Simulation summary

- MgCu2Ga (space group P4/mmm), +3.6% shear strain between [100] and [001]: LDA density of electronic states g(E) within roughly 0.2 eV on either side of the Fermi level 0.276 states/eV per atom, mean carrier speed at the Fermi energy 10.69 10⁵ m/s
- GaYSr (space group I4/mmm): r²SCAN density of electronic states g(E) within roughly 0.2 eV on either side of the Fermi level 0.265 states/eV per atom
- Ni<sub>5</sub>Ti<sub>3</sub>(110) slab (space group P4/mmm), 4.3 Å film: GGA-PBEsol density of electronic states g(E) within roughly 0.2 eV on either side of the Fermi level 0.977 states/eV per atom
- TiTaMo4 (space group F-43m): LAK density of electronic states g(E) within roughly 0.2 eV on either side of the Fermi level 0.569 states/eV per atom